Cu2 Si1 Te3 (Cc), gap: HSE06, wavelength: 532, pitch: 239, height: 266 by an index that was given by hand (remark: with an index that was given by hand) => efficiency of a flat lens's zone at 532 nm 10.8 %, film's refractive index n at 532 nm 3.52, film's extinction coefficient k at 532 nm 1.80